r2SCAN shifted to the HSE06 gap run on Cs2PdC2 (space group P-3m1) finished: calculated onset above band gap = 0.02 eV, onset of direct absorption at 10 per μm = 2.64 eV, direct absorption at 589 nm = 0.00 per μm, efficiency of an ideal solar cell 0.5 μm thick by direct absorption = 10.5 %
r2SCAN+rVV10 shifted to the HSE06 gap run on Ba3SnTe4 (space group P4/mmm) finished: calculated onset above band gap = 0.01 eV, onset of direct absorption at 10 per μm = 1.70 eV, direct absorption at 589 nm = 38 per μm, efficiency of an ideal solar cell 0.5 μm thick by direct absorption = 32.3 %
r2SCAN shifted to the HSE06 gap + SOC run on Li2SrCaBi2 (space group P-3m1) finished: calculated onset above band gap = 0.60 eV, onset of direct absorption at 10 per μm = 1.60 eV, direct absorption at 589 nm = 20 per μm, efficiency of an ideal solar cell 0.5 μm thick by direct absorption = 2.9 %
r2SCAN+U shifted to the HSE06 gap run on BiNiTaO6 (space group P4_2nm) finished: calculated onset above band gap = 0.15 eV, onset of direct absorption at 10 per μm = 3.16 eV, direct absorption at 589 nm = 0.00 per μm, efficiency of an ideal solar cell 0.5 μm thick by direct absorption = 7.7 %
r2SCAN+rVV10 shifted to the HSE06 gap run on Rb2NiSb2 (space group Cmcm) finished: calculated onset above band gap = 0.52 eV, onset of direct absorption at 10 per μm = 1.78 eV, direct absorption at 589 nm = 19 per μm, efficiency of an ideal solar cell 0.5 μm thick by direct absorption = 18.5 %
r2SCAN+rVV10 shifted to the HSE06 gap run on Cs2CeIn2As4 (space group C2/m) finished: calculated onset above band gap = 0.25 eV, onset of direct absorption at 10 per μm = 1.80 eV, direct absorption at 589 nm = 15 per μm, efficiency of an ideal solar cell 0.5 μm thick by direct absorption = 25.4 %
r2SCAN+rVV10 shifted to the HSE06 gap run on PbAtF (space group P4/nmm) finished: calculated onset above band gap = 0.69 eV, onset of direct absorption at 10 per μm = 3.52 eV, direct absorption at 589 nm = 0.00 per μm, efficiency of an ideal solar cell 0.5 μm thick by direct absorption = 4.9 %
r2SCAN+rVV10 shifted to the HSE06 gap run on Cs3Ge2Br9 (space group P3m1) finished: calculated onset above band gap = 0.32 eV, onset of direct absorption at 10 per μm = 1.51 eV, direct absorption at 589 nm = 5.7 per μm, efficiency of an ideal solar cell 0.5 μm thick by direct absorption = 22.6 %
r2SCAN+rVV10 shifted to the HSE06 gap run on C13H8Br2INO (space group P-1) finished: calculated onset above band gap = 0.02 eV, onset of direct absorption at 10 per μm = 2.82 eV, direct absorption at 589 nm = 0.00 per μm, efficiency of an ideal solar cell 0.5 μm thick by direct absorption = 6.8 %
r2SCAN shifted to the HSE06 gap run on Ca3Cd4ZnO8 (space group C2/m) finished: calculated onset above band gap = 0.71 eV, onset of direct absorption at 10 per μm = 3.81 eV, direct absorption at 589 nm = 0.00 per μm, efficiency of an ideal solar cell 0.5 μm thick by direct absorption = 3.1 %
r2SCAN shifted to the HSE06 gap run on SrPdGeO5 (space group C2/c) finished: calculated onset above band gap = 0.28 eV, onset of direct absorption at 10 per μm = 2.96 eV, direct absorption at 589 nm = 7.7 per μm, efficiency of an ideal solar cell 0.5 μm thick by direct absorption = 24.4 %
r2SCAN+rVV10 shifted to the HSE06 gap run on Tl2Ac2PaS6 (space group C2/m) finished: calculated onset above band gap = 0.06 eV, onset of direct absorption at 10 per μm = 4.77 eV, direct absorption at 589 nm = 0.00 per μm, efficiency of an ideal solar cell 0.5 μm thick by direct absorption = 13.5 %
r2SCAN+U shifted to the HSE06 gap run on CaVO3 (space group C2/c) finished: calculated onset above band gap = 1.09 eV, onset of direct absorption at 10 per μm = 2.71 eV, direct absorption at 589 nm = 0.078 per μm, efficiency of an ideal solar cell 0.5 μm thick by direct absorption = 8.2 %
r2SCAN+rVV10 shifted to the HSE06 gap run on C15H11BF2N2 (space group C2/c) finished: calculated onset above band gap = 0.00 eV, onset of direct absorption at 10 per μm = 2.35 eV, direct absorption at 589 nm = 0.00 per μm, efficiency of an ideal solar cell 0.5 μm thick by direct absorption = 13.1 %
r2SCAN shifted to the HSE06 gap run on AgP2O6 (space group Cmcm) finished: calculated onset above band gap = 0.04 eV, onset of direct absorption at 10 per μm = 2.46 eV, direct absorption at 589 nm = 0.00 per μm, efficiency of an ideal solar cell 0.5 μm thick by direct absorption = 13.0 %
r2SCAN+rVV10 shifted to the HSE06 gap run on KYPaS4 (space group Imma) finished: calculated onset above band gap = 0.03 eV, onset of direct absorption at 10 per μm = 4.54 eV, direct absorption at 589 nm = 2.5 per μm, efficiency of an ideal solar cell 0.5 μm thick by direct absorption = 20.0 %
r2SCAN shifted to the HSE06 gap run on AgAsOSe (space group P2_1) finished: calculated onset above band gap = 0.08 eV, onset of direct absorption at 10 per μm = 2.78 eV, direct absorption at 589 nm = 0.00 per μm, efficiency of an ideal solar cell 0.5 μm thick by direct absorption = 18.3 %
r2SCAN+rVV10 shifted to the HSE06 gap run on K2PtS15 (space group Cc) finished: calculated onset above band gap = 0.06 eV, onset of direct absorption at 10 per μm = 2.80 eV, direct absorption at 589 nm = 0.00 per μm, efficiency of an ideal solar cell 0.5 μm thick by direct absorption = 8.2 %
r2SCAN+rVV10 shifted to the HSE06 gap run on CsLuP2Se7 (space group C2) finished: calculated onset above band gap = 0.32 eV, onset of direct absorption at 10 per μm = 2.87 eV, direct absorption at 589 nm = 0.00 per μm, efficiency of an ideal solar cell 0.5 μm thick by direct absorption = 11.7 %
r2SCAN+rVV10 shifted to the HSE06 gap run on Cs2AcScSe4 (space group P2/m) finished: calculated onset above band gap = 0.27 eV, onset of direct absorption at 10 per μm = 3.15 eV, direct absorption at 589 nm = 0.00 per μm, efficiency of an ideal solar cell 0.5 μm thick by direct absorption = 7.0 %
r2SCAN+rVV10 shifted to the HSE06 gap run on AgTaS3 (space group P21/m) finished: calculated onset above band gap = 0.10 eV, onset of direct absorption at 10 per μm = 1.51 eV, direct absorption at 589 nm = 24 per μm, efficiency of an ideal solar cell 0.5 μm thick by direct absorption = 21.7 %
r2SCAN+rVV10 shifted to the HSE06 gap run on C14H16Cl2N2O6 (space group P-1) finished: calculated onset above band gap = 0.03 eV, onset of direct absorption at 10 per μm = 3.07 eV, direct absorption at 589 nm = 0.00 per μm, efficiency of an ideal solar cell 0.5 μm thick by direct absorption = 7.0 %
r2SCAN+rVV10 shifted to the HSE06 gap run on C18H20N2O14S2 (space group P-1) finished: calculated onset above band gap = 1.39 eV, onset of direct absorption at 10 per μm = 4.26 eV, direct absorption at 589 nm = 0.00 per μm, efficiency of an ideal solar cell 0.5 μm thick by direct absorption = 1.2 %
r2SCAN shifted to the HSE06 gap run on PrHoS3 (space group Cmcm) (remark: 4f levels left out) finished: calculated onset above band gap = 1.01 eV, onset of direct absorption at 10 per μm = 3.13 eV, direct absorption at 589 nm = 0.051 per μm, efficiency of an ideal solar cell 0.5 μm thick by direct absorption = 8.0 %